* Bi2(SO4)3 (R-3): r²SCAN with spin–orbit coupling r2SCAN gap with the coupling 3.77 eV